Computed values

According to r²SCAN, YSc3Al4O12 (space group Pm) has a unit cell volume of 190.6 Å³ and a number of atoms in the cell of 20.